Calculated properties

HSE06+D3(BJ) gives W3S2Se2Te2 (P3m1) a computed E_gap of 0.27 eV.
HSE06 predicts that a TiTa2Mo(010) slab (Immm) (4.6 Å film) has a computed E_gap of 0.00 eV.
HSE06 predicts that NaLi5Cl6 (C2/m) has a computed E_gap of 7.45 eV.
HSE06 gives FrMn5Se8 (C2/m) a computed E_gap of 0.00 eV.
Experimentally, CdTeO3 (phase not stated) has a band gap of 3.9 eV (direct). HSE06 predicts that beta-cadmium tellurite (Pnma) has a computed E_gap of 3.88 eV.
r2SCAN+U gives NiGaCrO4 (P4122) a computed E_gap of 3.26 eV.
r2SCAN+rVV10 predicts that SrNiSn2 (Cmcm) has a computed E_gap of 0.00 eV.
HSE06 gives Ca5Ge2P6 (Pbam) a computed E_gap of 0.46 eV.
HSE06 predicts that Pb2PtO4 (Pbam) has a computed E_gap of 1.40 eV.
As measured, MgO (Fm-3m) has a band gap of 7.6 eV. HSE06 gives MgO (Fm-3m) (on the r2SCAN structure) a computed E_gap of 6.53 eV.
r2SCAN gives AuInSn (P63mc) a computed E_gap of 0.00 eV.
r2SCAN gives LiBaN (P42/mmc) (on the lattice of LiSrN) a computed E_gap of 0.00 eV.